DFT results

| compound | symmetry | case | functional | remark | result |
|---|---|---|---|---|---|
| AuNa2KO2 | #58 | - | r2SCAN meta-GGA | - | B0 37 GPa |
| Sc2YSi4 | #71 | - | OFR2 | doubtful: it includes the strain energy of another functional's geometry | E_f -0.7 eV atom⁻¹ |
| Sb2SSeI2 | #6 | two-dimensional structure, 1L nanosheet | HSE06+D3(BJ) | doubtful | surface ionisation energy 6.2 eV |
| Ni2YLa2 | #127 | - | r2SCAN meta-GGA | - | zz component of the La electric-field-gradient tensor in its principal axis system 8.50 ×10²¹ V/m²; EFG asymmetry parameter η at the La site 0.24; magnitude of e²qQ/h at the La site 42.3 MHz; position of the highest-frequency peak in the lanthanum NQR spectrum 9.02 MHz; zz component of the Y electric-field-gradient tensor in its principal axis system 2.00 ×10²¹ V/m²; EFG asymmetry parameter η at the Y site 0.00 |